Calculated properties

MgHf2Ta2C2 [P-3m1]
functional: DFT-r2SCAN
density: 11.38 g/cm³
energy above competing phases: 45 meV/atom
cohesive energy: 7.11 eV/atom
states at Fermi level: 0.30 per eV per atom

Cs2SnH5F [I4mm]
functional: DFT-r2SCAN
density: 3.738 g/cm³
mean distance to the nearest neighbour: 2.159 Å
lattice constant a: 6.215 Å
lattice constant c: 9.399 Å
mean distance from the Cs site to its 12 nearest neighbours: 3.201 Å

Cs9ScO4 [I4/mcm]
functional: r²SCAN+rVV10
density: 2.79 g/cm³

La5Si2O12 [C2/m]
functional: DFT-r2SCAN
density: 5.742 g/cm³
mean distance to the nearest neighbour: 2.080 Å
lattice constant a: 12.64 Å
lattice constant b: 5.809 Å
lattice constant c: 7.773 Å
β of the conventional cell: 107.2 °

In2NbO3 [P21/c]
functional: DFT-r2SCAN
density: 6.15 g/cm³
cohesive energy: 5.22 eV/atom
states at Fermi level: 0.09 per eV per atom

Rh3PtCu3 [R3m]
functional: DFT-PBEsol
density: 12.66 g/cm³
mean distance to the nearest neighbour: 2.599 Å
lattice constant a: 2.658 Å
lattice constant c: 44.65 Å
mean distance from the Rh site to its 12 nearest neighbours: 2.639 Å

Ru3ZrSi2 [P-3m1]
functional: DFT-r2SCAN
density: 8.939 g/cm³
mean distance to the nearest neighbour: 2.548 Å
lattice constant a: 4.272 Å
lattice constant c: 5.296 Å
mean distance from Si to its 8 nearest neighbours: 2.611 Å
mean distance from Zr to its 8 nearest neighbours: 2.662 Å

YIn4N5 [P63mc]
functional: DFT-r2SCAN
density: 6.60 g/cm³
energy above competing phases: 57 meV/atom
cohesive energy: 4.18 eV/atom

Ti3Ge [I-4], spin-unpolarized
functional: DFT-r2SCAN
density: 5.37 g/cm³
cohesive energy: 4.97 eV/atom
states at Fermi level: 0.993 per eV per atom

Co3MoN4 [I-42m]
functional: DFT-r2SCAN
density: 6.26 g/cm³
energy above competing phases: 86 meV/atom
cohesive energy: 4.97 eV/atom

Cu2GaBTe2Se2 [C2]
functional: DFT-HSE06
density: 5.839 g/cm³
mean distance to the nearest neighbour: 2.283 Å
lattice constant a: 8.061 Å
lattice constant b: 10.85 Å
lattice constant c: 5.647 Å
β of the conventional cell: 134.4 °

Fe2Al3Si3 [P21/c]
functional: DFT-r2SCAN
density: 4.43 g/cm³
energy above competing phases: 15 meV/atom
cohesive energy: 4.48 eV/atom
states at Fermi level: 0.24 per eV per atom

W3Te2Se2S2 [P3m1]
functional: r²SCAN+rVV10
density: 8.66 g/cm³

Sn2O3 [R-3]
functional: r²SCAN+rVV10
density: 5.63 g/cm³
energy above competing phases: 81 meV/atom
cohesive energy: 4.73 eV/atom

MnTiVO4 [Imma]
functional: r²SCAN+U
density: 4.59 g/cm³
energy above competing phases: 5 meV/atom
states at Fermi level: 0.18 per eV per atom

Fe5Ga [P4/mmm]
functional: DFT-r2SCAN
density: 7.997 g/cm³
mean distance to the nearest neighbour: 2.490 Å
lattice constant a: 2.977 Å
lattice constant c: 8.177 Å
mean distance from the Ga site to its 8 nearest neighbours: 2.534 Å